{"compound": "sodium thallium iron chloride NaTl3Fe2Cl8", "space_group": "C2, #5", "method": "HSE", "sizes of the largest moments within atomic spheres (Fe) [μB]": 3.48}